[r2SCAN with HSE06 band edges] TiGeO₄ [P2₁/c, no. 14], interstitial hydrogen atom (remark: further charges may be stable): ZPL energy for hole capture by the 0 charge state = 3.03 eV, dFC (hole capture, initial charge state 0) = 0.65 eV, average phonon energy ⟨ħω⟩ for hole trapping at a defect of charge 0 = 87 meV, lower limit of the Huang-Rhys parameter for hole capture at q = 0 = 7.5, classical barrier ΔEb for non-radiative hole capture in the 0 charge state = 2.19 eV, luminescence band maximum for radiative capture of a hole by the defect with charge 0 = 2.38 eV
[r2SCAN] Cu₂Nd₂Ba₄O₉ [P-4n2, no. 118]: D_calc = 6.63 g/cm³
[AM05] BiAgSrBa [F-43m, no. 216], biaxially strained by +3% in the (111) plane: strain energy = 10.34 meV atom⁻¹, ⟨σ∥⟩ (tension positive) = 1.638 GPa
[rVV10] C₂H₈IN [C2/m, no. 12] (remark: doubtful): orientationally averaged effective hole mass (harmonic average) = 1.686 m₀